Calculated properties

With r2SCAN, we obtain for BaNiCuSi (P-3m1) a resistivity × MFP, worst axis of 92.3 ×10⁻¹⁶ Ω m².
Calculations on V3TaCN3 (#99) with PBEsol yield a formation energy of -0.98 eV per atom.
Calculations on Mn3W3C (#227) with r2SCAN yield a N(E_F) including spin-orbit coupling of 0.46 per eV per atom and an atomisation energy per atom including spin-orbit effects of 5.70 eV per atom.
Calculations on Zr2LiS3 (#144) with r2SCAN yield a net magnetic moment μ of 0.00 μB/atom.
With r2SCAN, we obtain for SnAu2Ag2Sb (#99) (remark: without LO-TO splitting) a highest Γ-point phonon frequency of 142 cm-1.
Calculations on β-Al0.5In0.25Ga1.25O3/β-Al0.25In0.25Ga1.5O3 on β-Ga2O3(−201) with a dielectric-dependent hybrid+SOC (remark: this method failed a lab check: barrier for holes) yield a valence band lineup (first layer measured from the second layer) of 0.029 eV.
Calculations on a (510) slab of Cu7Ge3 (#12) with r2SCAN yield a surface energy per unit area of 0.85 J m-2.
With r2SCAN, we obtain for Al2Ga3N2P3 (#119) a directional harmonic mean hole mass ⟨1/m_h*⟩⁻¹ of 0.277 m_e.
With r2SCAN, we obtain for ScMnCoGe2 (I-4m2) a density of states at the Fermi level of 0.57 per eV per atom.
Calculations on AlZn2Rh4Ti (#123) with r2SCAN (remark: metallic, and in good metals electrons carry most of the heat) yield an electronic contribution to the thermal conductivity at room temperature (Wiedemann–Franz law) of 110 W/(m K), a K/G of 2.11, a longitudinal wave speed c_L of 6.01 km/s, a shear sound velocity of 3.24 km/s, an average elastic wave velocity v_m of 3.61 km/s, a T_D of 452 K and a κ_min of 1.2 W/(m K).
Calculations on MoGe (#63) with PBEsol yield a V/N of 15.2 Å3/atom.
Calculations on Cu3Ag5F12 (#189) with r2SCAN+U yield a formation energy of -1.51 eV per atom.
With r2SCAN, we obtain for SnNiDy (#189) a nearest-neighbour Ni–Sn distance of 2.69 Å and a nearest-neighbour Dy–Ni distance of 2.93 Å.
With r2SCAN, we obtain for Cu4Ni2Ca (#139) an average partial charge on calcium by Bader partitioning of 1.33 e, an average partial charge on nickel by Bader partitioning of -0.21 e and an average partial charge on copper by Bader partitioning of -0.23 e.
Calculations on PtPd2CoLa6 (#14) with r2SCAN yield a nearest-neighbour La–Co distance of 2.62 Å, a nearest-neighbour La–Pt distance of 2.88 Å and a nearest-neighbour La–Pd distance of 2.97 Å.
With PBEsol, we obtain for PrTlS2 (#166) (lattice fixed to that of KPrS2) a spin polarisation in the vicinity of the Fermi level of 100 % and a maximum local spin moment of 1.898 Bohr magnetons.
With r2SCAN+SOC, we obtain for Sr4HgF10 (I4/m) a valence-band spin splitting of 0.00 meV, a linear-in-k valence-band spin-splitting parameter of 0.00 eV Å, a spin-orbit-induced spin splitting in the conduction band of 0.00 meV and a linear spin-splitting coefficient of the conduction band of 0.00 eV Å.
Calculations on Pd7Tb3P4 (#12) with r2SCAN yield a V/N of 16.6 Å3/atom.
With PBEsol, we obtain for L21 InFeCo2 (remark: without LO-TO splitting) a highest Γ-point phonon frequency of 246 cm-1.
Calculations on IrFeCd2O6 (#14) with r2SCAN+U yield a nearest-neighbour Ir–O distance of 1.93 Å, a nearest-neighbour Fe–O distance of 1.99 Å and a nearest-neighbour Cd–O distance of 2.23 Å.
Calculations on zinc-blende boron monoarsenide with r2SCAN+rVV10 yield a net magnetic moment μ of 0.00 μB/atom.
Calculations on CrTi2O6 (C2/m) with r2SCAN+U yield a maximum local magnetic moment of 1.85 Bohr magnetons, a magnetization of 0.28 T and a lowest energy among non-FM spin configurations, referenced to FM of 2 meV per magnetic atom.
With HSE06, we obtain for Am2BaK2O7 (#139) a calculated smallest valence-to-conduction band separation at the same k-point of 2.91 eV.
Calculations on C10H7Br5O (#2) with r2SCAN+rVV10 yield a number of electrons in occupied 2p states per C atom of 2.6, a DOS-weighted average of E − E_VBM over occupied C 2p states of -5.04 eV, a number of electrons in occupied 1s states per H atom of 0.7, a DOS-weighted average of E − E_VBM over occupied H 1s states of -5.41 eV, a number of electrons in occupied 2p states per O atom of 4.3 and a DOS-weighted average of E − E_VBM over occupied O 2p states of -4.01 eV.